Simulation summary

HfOPb<sub>2</sub>S<sub>3</sub> (Immm)
functional: GGA-PBEsol
lowest zone-center optical phonon frequency (negative if imaginary): -112.7 cm-1